Computed values

Compound	Space group	System	Functional	Remark	Result
amorphous Ge32Sb11Te57	-	-	r2SCAN+rVV10	a learned potential made the glass	gravimetric density 5.631 g/cm^3; Young modulus 26.470 GPa; mean coordination 2.844; average bond length 2.772 angstrom; formation energy relative to the pure elements 0.040 eV per atom
FeCrW2N4	P21/m, no. 11	gap: HSE06, wavelength: 248, period: 100, width: 30, height: 150	Meep, on r2SCAN	-	WGP extinction ratio at 248 nm 47.8 dB; wire grid polarizer transmission (248 nm) 40 %